First-principles data

Within PBEsol, Al6 As2 N3 P1 (P31m) is found to have a unit cell volume of 186.7 Å³ and a number of formula units Z of 1.
Within r2SCAN, Ga2 Te5 (I4/m) is found to have a cell volume V of 458.6 Å³, a number of formula units Z of 2 and a volume per atom of 32.76 Å³.
Within MACE-MPA-0 (machine-learned potential), Ga1 In1 S3 (R3c) is found to have a unit cell volume (hexagonal axes) of 624.5 Å³ and a number of atoms in the cell of 30.
Co4PtRh3 (R3m) was studied in PBEsol, where its volume of the unit cell (hexagonal axes) equals 298.0 Å³ and its number of atoms in the cell equals 24.